formula	symmetry	case	method	remark	result
PbFeO(BO3)	#62	-	r²SCAN+U	-	antiferromagnetic transition temperature 106 K; magnetic transition temperature (MFA) 156 K; paramagnetic Curie–Weiss temperature -163 K; magnon bandwidth W 16 meV; maximum magnon propagation speed 7.3 km/s; min. magnon speed 5.5 km/s
TiTa2V2B6	#65	-	r2SCAN	-	g(E_F) 0.20 per eV per atom
CsKUBr6	#216	-	MS-PBEl	doubtful	N(E) within ~0.4 eV of E_F 0.471 states/eV per atom; spin polarisation in the vicinity of the Fermi level 100 %
Ba2SeS	I41/amd	-	r²SCAN+rVV10	-	V_zz at the Ba nucleus 1.53 ×10²¹ V/m²; barium electric field gradient (EFG) asymmetry parameter 0.60; magnitude of e²qQ/h at the Ba site 8.74 MHz; highest-frequency Ba NQR line 4.63 MHz; V_zz at the Se nucleus 0.97 ×10²¹ V/m²; selenium electric field gradient (EFG) asymmetry parameter 0.00
Ta3VRh4	#139	-	PBEsol	-	mean atomic volume 14.9 A^3/atom
Sc5SiSe4(100) surface	#87	ScSe-terminated, with ScSi beneath	r2SCAN	-	WF 3.26 eV
MnPtCu	#25	-	r2SCAN	-	B_0 172 GPa
C6H12MgO14P2	P-1	-	r²SCAN+rVV10	-	rigidity modulus 17.7 GPa; Young's modulus 44.0 GPa; Poisson's ratio 0.24; mass density 2.08 g/cc; incompressibility K 24.4 GPa; universal anisotropy index A^U 2.0
HfZr3Ti3Sn	P3m1	-	r2SCAN	-	N(E) within ~0.4 eV of E_F 1.029 states/eV per atom
Y3CrO6	#148	-	r²SCAN+U	-	rigidity modulus 67.0 GPa; Young's modulus 176 GPa; Poisson's ratio 0.32; mass density 5.12 g/cc; incompressibility K 159 GPa; universal anisotropy index A^U 0.42
Ba2CoO4	#14	-	r²SCAN+U	-	theoretical smallest direct band-gap energy E_g,dir 1.81 eV
BaCd2N2	#164	-	r2SCAN	-	mean atomic volume 18.0 A^3/atom